rhombohedral NaSnS2 (R-3m)
functional: DFT-r2SCAN
absorption of a small sphere in water (400 to 700 nm): 3.4 μm²/μm³
absorption of a small sphere in water (700 to 1350 nm): 10 μm²/μm³

orthorhombic K2TlAs (Pbcm)
functional: r2SCAN+rVV10
absorption of a small sphere in water (400 to 700 nm): 10 μm²/μm³
absorption of a small sphere in water (700 to 1350 nm): 3.4 μm²/μm³

Y6ZnTe5 (C2/m)
functional: r2SCAN+rVV10
absorption of a small sphere in water (400 to 700 nm): 17 μm²/μm³
absorption of a small sphere in water (700 to 1350 nm): 12 μm²/μm³

Ti3V (Fm-3m)
functional: DFT-r2SCAN
absorption of a small sphere in water (400 to 700 nm): 13 μm²/μm³
absorption of a small sphere in water (700 to 1350 nm): 6.0 μm²/μm³

hexagonal TmAgSi (P-62m)
functional: DFT-r2SCAN
absorption of a small sphere in water (400 to 700 nm): 11 μm²/μm³
absorption of a small sphere in water (700 to 1350 nm): 3.9 μm²/μm³

tetragonal Ca2MgPd2Ga5 (P4/mbm)
functional: DFT-r2SCAN
absorption of a small sphere in water (400 to 700 nm): 18 μm²/μm³
absorption of a small sphere in water (700 to 1350 nm): 3.8 μm²/μm³

YScTeSe (R3m)
functional: DFT-r2SCAN
absorption of a small sphere in water (400 to 700 nm): 23 μm²/μm³
absorption of a small sphere in water (700 to 1350 nm): 7.6 μm²/μm³

orthorhombic MgRuGa2 (Cmcm)
functional: DFT-r2SCAN
absorption of a small sphere in water (400 to 700 nm): 16 μm²/μm³
absorption of a small sphere in water (700 to 1350 nm): 4.3 μm²/μm³

orthorhombic CeNiRu2B2 (Cmmm)
functional: DFT-r2SCAN
absorption of a small sphere in water (400 to 700 nm): 11 μm²/μm³
absorption of a small sphere in water (700 to 1350 nm): 3.4 μm²/μm³

cubic Ti7NbN8 (Fm-3m)
functional: DFT-r2SCAN
absorption of a small sphere in water (400 to 700 nm): 48 μm²/μm³
absorption of a small sphere in water (700 to 1350 nm): 1.2 μm²/μm³

orthorhombic ScHf5Rh6 (Cmmm)
functional: DFT-r2SCAN
absorption of a small sphere in water (400 to 700 nm): 20 μm²/μm³
absorption of a small sphere in water (700 to 1350 nm): 7.6 μm²/μm³

rhombohedral LaMo6Te8 (R-3)
functional: r2SCAN+rVV10
absorption of a small sphere in water (400 to 700 nm): 6.8 μm²/μm³
absorption of a small sphere in water (700 to 1350 nm): 2.1 μm²/μm³

hexagonal Nb4SnB2As (P-6m2)
functional: DFT-r2SCAN
absorption of a small sphere in water (400 to 700 nm): 11 μm²/μm³
absorption of a small sphere in water (700 to 1350 nm): 4.1 μm²/μm³

tetragonal Zr4GeP (P4/mcc)
functional: DFT-r2SCAN
absorption of a small sphere in water (400 to 700 nm): 14 μm²/μm³
absorption of a small sphere in water (700 to 1350 nm): 4.3 μm²/μm³

ScZn5 (C2/m)
functional: DFT-r2SCAN
absorption of a small sphere in water (400 to 700 nm): 14 μm²/μm³
absorption of a small sphere in water (700 to 1350 nm): 5.1 μm²/μm³

rhombohedral Sc2MgRh4In (R-3m)
functional: DFT-r2SCAN
absorption of a small sphere in water (400 to 700 nm): 20 μm²/μm³
absorption of a small sphere in water (700 to 1350 nm): 5.0 μm²/μm³

tetragonal Ag2Au9Ge (P4/mmm)
functional: DFT-r2SCAN
absorption of a small sphere in water (400 to 700 nm): 24 μm²/μm³
absorption of a small sphere in water (700 to 1350 nm): 2.6 μm²/μm³

orthorhombic ScZrAu6 (Pmm2)
functional: DFT-r2SCAN
absorption of a small sphere in water (400 to 700 nm): 18 μm²/μm³
absorption of a small sphere in water (700 to 1350 nm): 6.0 μm²/μm³

tetragonal CaZn4 (I4/mmm)
functional: DFT-r2SCAN
absorption of a small sphere in water (400 to 700 nm): 10 μm²/μm³
absorption of a small sphere in water (700 to 1350 nm): 3.2 μm²/μm³

tetragonal ZrNb2Al (P4/mmm)
functional: DFT-r2SCAN
absorption of a small sphere in water (400 to 700 nm): 11 μm²/μm³
absorption of a small sphere in water (700 to 1350 nm): 4.1 μm²/μm³

orthorhombic Sr3Mg3Sn8 (Immm)
functional: DFT-r2SCAN
absorption of a small sphere in water (400 to 700 nm): 15 μm²/μm³
absorption of a small sphere in water (700 to 1350 nm): 5.2 μm²/μm³

tetragonal Sr2Cu3AgAs4 (P-4m2)
functional: DFT-r2SCAN
absorption of a small sphere in water (400 to 700 nm): 17 μm²/μm³
absorption of a small sphere in water (700 to 1350 nm): 11 μm²/μm³

Cu3Au2Ga (Cmmm)
functional: DFT-r2SCAN
absorption of a small sphere in water (400 to 700 nm): 24 μm²/μm³
absorption of a small sphere in water (700 to 1350 nm): 1.8 μm²/μm³

orthorhombic Y3Ir2PtIn2Sn (Amm2)
functional: DFT-r2SCAN
absorption of a small sphere in water (400 to 700 nm): 15 μm²/μm³
absorption of a small sphere in water (700 to 1350 nm): 6.3 μm²/μm³

tetragonal ScMn4P2 (P42/mnm)
functional: DFT-r2SCAN
absorption of a small sphere in water (400 to 700 nm): 14 μm²/μm³
absorption of a small sphere in water (700 to 1350 nm): 4.7 μm²/μm³

tetragonal YCu2Al2 (I4/mmm)
functional: DFT-r2SCAN
absorption of a small sphere in water (400 to 700 nm): 22 μm²/μm³
absorption of a small sphere in water (700 to 1350 nm): 4.9 μm²/μm³

tetragonal FeRuRh2 (I4/mmm)
functional: DFT-r2SCAN
absorption of a small sphere in water (400 to 700 nm): 6.8 μm²/μm³
absorption of a small sphere in water (700 to 1350 nm): 1.8 μm²/μm³

tetragonal TiNi5Sb (P4/mmm)
functional: DFT-r2SCAN
absorption of a small sphere in water (400 to 700 nm): 12 μm²/μm³
absorption of a small sphere in water (700 to 1350 nm): 2.4 μm²/μm³

WMo9 (P4/mmm)
functional: DFT-r2SCAN
absorption of a small sphere in water (400 to 700 nm): 8.9 μm²/μm³
absorption of a small sphere in water (700 to 1350 nm): 4.7 μm²/μm³

monoclinic V2RuGe (P21/m)
functional: DFT-r2SCAN
absorption of a small sphere in water (400 to 700 nm): 9.2 μm²/μm³
absorption of a small sphere in water (700 to 1350 nm): 3.3 μm²/μm³

monoclinic Sc6SnSi2Se3 (C2/m)
functional: DFT-r2SCAN
absorption of a small sphere in water (400 to 700 nm): 17 μm²/μm³
absorption of a small sphere in water (700 to 1350 nm): 6.4 μm²/μm³

La3Mg4Rh4 (Immm)
functional: DFT-r2SCAN
absorption of a small sphere in water (400 to 700 nm): 16 μm²/μm³
absorption of a small sphere in water (700 to 1350 nm): 4.9 μm²/μm³